compound & symmetry & case & functional & remark & result & experiment \\
\hline
Zn2TeS & P-4m2 & - & DFT-LDA & - & theoretical Eg 0.88 eV & ZnS0.5Te0.5 (alloy): band gap 2.36 eV \\
beryllium silicon nitride & P2_12_12_1 & - & r2SCAN meta-GGA & - & crystal density 3.13 g/cm3; E_coh per atom 5.87 eV per atom & BeSiN2 (wurtzite, P63mc): density 3.24 g/cm³ (X-ray density) \\
Ca4AgSi4 & Immm & - & r2SCAN meta-GGA & - & highest magnetic moment on any atom 0.03 μ_B; magnetization 0.02 T; absolute DOS spin polarization at EF 11 % & - \\
AgScS2 & R-3m & - & r2SCAN meta-GGA & - & high-frequency relative permittivity 7.93; frequency of the lowest-lying optical mode 41 1/cm; maximum phonon frequency ω_max at Γ (with NAC) 361 1/cm; frequency ω for in-phase motion of silver and its periodic copies 52 1/cm & - \\
AuSb2 & Pa-3 & - & PET-OMAD-S (machine-learned potential) & - & bulk elastic modulus 82 GPa & - \\
h-scandium mononitride & P6_3/mmc & -3% uniaxial strain along [0001] & PBEsol0 & - & theoretical Eg 2.04 eV & unstrained ScN (Fm-3m): band gap 0.9 eV \\
LiNd & Pm-3m & - & r2SCAN meta-GGA & - & crystal density 4.42 g/cm3; D(EF) 1.066 per eV per atom & - \\
CsPdPSe4 & I4/mcm & - & r2SCAN+rVV10 & - & εs 6.0 & - \\
Rb2Mo3As3 & P-6m2 & - & GGA-PBEsol & - & full-QHA αV/3 at room temperature (PBEsol) 21.1 ppm/°C; PBEsol percentage of the other modes' thermal expansion cancelled at room temperature by phonons that stiffen on expansion 0.0 %; (∂T/∂P)_S at room temperature from PBEsol 10.8 K/GPa & - \\
GeSb2Se2Te2 & R3m & 2D slab, 1 layer & DFT-LDA & - & cleavage energy 0.41 J/m^2 & - \\
CuTeCl & P1 & - & r2SCAN meta-GGA & - & crystal density 4.10 g/cm3; E_compound − E_competing phases 58 meV atom⁻¹; E_coh per atom 2.88 eV per atom; D(EF) 0.04 per eV per atom & - \\
thallium antimony sulfide & P-1 & no spin & r2SCAN+rVV10 & - & crystal density 6.05 g/cm3; E_coh per atom 3.23 eV per atom & TlSbS2 (weissbergite, P-1): density 5.79 g/cm³ \\
Cs2TlAsCl6 & Fm-3m & - & r2SCAN meta-GGA & - & crystal density 3.79 g/cm3; E_compound − E_competing phases 20 meV atom⁻¹; E_coh per atom 2.92 eV per atom & - \\
LaHg2I3 & Cmcm & - & r2SCAN+rVV10 & - & ΔHf -1.09 eV per atom & - \\
LiSi5BO12 & P1 & - & DD-r2SCANH & - & theoretical Eg 10.22 eV & - \\
URh3B2 & P6/mmm & - & GGA-PBE & - & mean atomic volume 13.2 Å³ per atom & - \\
MgIrAl2 & P42/mnm & - & PBE, from the Fermi surface & - & average Drude plasma frequency 1.92 eV & - \\
EuYN2 & P4/nmm & - & r2SCAN meta-GGA & - & mean atomic volume 15.3 Å³ per atom & - \\
LiSrIrH6 & F-43m & - & at 0 K, LDA & - & largest clamped electro-optic coefficient 2.83 pm/V; maximum clamped electro-optic figure of merit n³r 24.6 pm/V; max. n³r^S/ε (ε parallel to the field) 1.66 pm/V & - \\
YMnIn & Amm2 & - & r2SCAN meta-GGA & the magnetic order is undecided & highest magnetic moment on any atom 4.20 μ_B; magnetization 0.16 T; absolute DOS spin polarization at EF 31 %; energy gain of the FM state over the most stable alternative spin configuration -141 meV per magnetic atom & - \\
TcMn6Ir6 & P4/mmm & - & r2SCAN meta-GGA & - & highest magnetic moment on any atom 3.62 μ_B; magnetization 0.00 T; absolute DOS spin polarization at EF 0.0 %; energy gain of the FM state over the most stable alternative spin configuration -370 meV per magnetic atom & - \\
GdNi3 & R-3m & - & r2SCAN meta-GGA & - & crystal density 9.70 g/cm3; E_compound − E_competing phases -6 meV atom⁻¹; E_coh per atom 4.82 eV per atom; D(EF) 0.73 per eV per atom & - \\
zircon-type LuVO4 & I41/amd & - & GGA-PBEsol & - & Hill-averaged shear modulus GH 54.86 GPa; Hill-averaged Young's modulus 146.4 GPa; elastic constant C11 268.2 GPa; elastic constant C12 55.82 GPa; elastic constant C13 92.88 GPa; elastic constant C33 317.5 GPa & - \\
InGaSe2 & Cm & - & rev-vdW-DF2 & - & crystal density 5.63 g/cm3 & - \\